Calculated properties

With HSE06+D3(BJ), we obtain for Sn4S5Se3 (No. 6) a cell volume of 274.5 Å³, a number of atoms in the cell of 12 and a volume per atom of 22.87 Å³. With DFT (LDA), we obtain for Cd2Pb2AsP2Sb (C2) a volume of the conventional unit cell (16 atoms) of 460.4 Å³ and a volume per atom of 28.78 Å³. Calculations on ZrGa12 (No. 225) with HISS yield a conventional cell volume (52 atoms) of 1142 Å³. With PET-OMat-S (machine-learned potential), we obtain for TaTi3 (No. 225) a volume of the conventional unit cell of 277.3 Å³ and a number of atoms in the cell of 16. With SevenNet-l3i5 (machine-learned potential), we obtain for La2Ni4CuSi3 (No. 115) a unit cell volume of 160.8 Å³, a number of formula units Z of 1 and a volume per atom of 16.08 Å³. Calculations on LuPb (No. 63) with r2SCAN+SOC yield a cell volume V (Z = 4) of 217.6 Å³. Calculations on CaLa2Au (No. 166) with PET-OMat-S (machine-learned potential) yield a volume of the unit cell (hexagonal axes, Z = 3) of 443.6 Å³. With DFT-PBEsol, we obtain for Ga2Al5As7 (No. 160) a cell volume (hexagonal axes, Z = 3) of 960.1 Å³ and a volume per atom of 22.86 Å³.